DFT results

| compound | symmetry | theory | remark | result |
|---|---|---|---|---|
| Bi4SSeTe4 | C2/m | PBE+D3(BJ) | - | cell volume V 623.9 Å³; number of atoms in the cell 20 |
| LaNiGe | P4/nmm | PET-OMat-S (machine-learned potential) | - | cell volume V 126.0 Å³; number of atoms in the cell 6; volume per atom 21.01 Å³ |
| ZrGe2N4 | P-3m1 | DFT-r2SCAN | - | cell volume V 85.75 Å³; number of formula units Z 1 |
| CaLiAs | I4/mmm | WC | - | cell volume V 257.9 Å³; number of atoms in the cell 12 |
| SbTeI | Pnma | r2SCAN+D4 | - | cell volume V (12 atoms) 433.8 Å³; volume per atom 36.15 Å³ |
| fcc Al | - | SCAN | - | cell volume V 64.26 Å³; number of atoms in the cell 4; volume per atom 16.07 Å³ |
| FeMoO4 | Pnc2 | r2SCAN+U | - | cell volume V 128.9 Å³; number of atoms in the cell 12 |
| Hf3Zr2Ir13Pd2 | P4/mmm | DFT-r2SCAN | - | cell volume V 309.0 Å³; number of atoms in the cell 20; volume per atom 15.45 Å³ |
| InGaAl2N4 | P-42m | PET-OMat-S+D3(BJ) (machine-learned potential) | - | cell volume V 95.08 Å³; number of formula units Z 1; volume per atom 11.88 Å³ |
| TaWNb2C4 | Pmm2 | DFT-PBEsol | - | cell volume V 88.39 Å³; number of formula units Z 1 |
| CrRh2Ir5 | I4/mmm | DFT-r2SCAN | - | cell volume V (Z = 2) 221.9 Å³ |
| C3GeSi6 | R3m | DFT-r2SCAN | - | cell volume V (hexagonal axes, 30 atoms) 420.8 Å³; volume per atom 14.03 Å³ |
| Hf14ZrReO32 | P1 | DFT-r2SCAN | - | cell volume V (Z = 1) 551.5 Å³; volume per atom 11.49 Å³ |
| Ag2HfSeO6 | Fm-3m | DFT-PBEsol | - | cell volume V 451.3 Å³; number of formula units Z 4; volume per atom 11.28 Å³ |
| Hg3Be2Se4Te | R3m | DFT-PBEsol | - | cell volume V (hexagonal axes, Z = 3) 745.7 Å³ |
| YAlSi2 | P-3m1 | DFT-r2SCAN | - | cell volume V 157.4 Å³; number of formula units Z 2; volume per atom 19.67 Å³ |
| AuIn2Sn2Sb | R-3m | DFT-PBEsol | - | cell volume V (hexagonal axes, 18 atoms) 449.7 Å³ |
| HgZn2PSb | P4mm | DFT (LDA) | doubtful: it relaxed to a cell whose proportions differ from the given one's by over 8% | cell volume V 106.0 Å³; number of atoms in the cell 5 |
| K2PtAs2 | Cmcm | r2SCAN+rVV10 | - | cell volume V (20 atoms) 545.8 Å³ |
| SrAgO2 | P4/mmm | DFT (LDA) | - | cell volume V (Z = 1) 56.56 Å³; volume per atom 14.14 Å³ |
| AtF3 | Cmcm | rVV10 | - | cell volume V 284.2 Å³; number of formula units Z 4; volume per atom 17.76 Å³ |
| SrNbNO2 | Ima2 | MACE-MPA-0+D3(BJ) (machine-learned potential) | - | cell volume V 270.8 Å³; number of atoms in the cell 20; volume per atom 13.54 Å³ |
| ZnV3O7 | R-3 | PBE+U | - | cell volume V (hexagonal axes) 790.0 Å³; number of formula units Z 6; volume per atom 11.97 Å³ |
| In3AlN3As | P3m1 | HISS | - | cell volume V (8 atoms) 132.9 Å³; volume per atom 16.61 Å³ |